YbCuSb₂ [P4/nmm, no. 129]
functional: MACE-MPA-0 (machine-learned potential)
cell volume (8 atoms): 189.2 Å³

ScTaSe₂Te₂ [P3m1, no. 156]
functional: PBE+D3(BJ)
volume of the unit cell (6 atoms): 148.6 Å³
volume per atom: 24.76 Å³